DFT results

MgS4Se2Zn5 in P3m1, neutral Se(S) (site 1 of 4), calculated in a cell of 36 atoms
functional: HSE06 hybrid DFT
theoretical width of the largest electronic gap close to EF: 2.812 eV
theoretical energy of the lowest unoccupied state relative to the highest occupied state: 2.812 eV